First-principles data

r2SCAN+rVV10 predicts that SnPbMg2SeTe3 [Pm] has a unit cell volume (Z = 1) of 262.8 Å³.